Cd2O5U [C2/c, No. 15], (001) in-plane biaxial strain of +3% by HISS+SOC => computed direct gap Eg,dir 4.417 eV, mh* (harmonic average over directions) 2.324 m_e
kesterite Ag2ZnGeS4 [I-4], Ag on Zn's site, in the growth that favours it most by r²SCAN with HSE06 band edges (remark: further charges may be stable) => energy of formation for net charge -1 with the electron chemical potential at the VBM 1.20 eV, energy of formation for net charge -2 with the electron chemical potential at the VBM 4.10 eV, energy of formation for net charge -3 with the electron chemical potential at the VBM 6.31 eV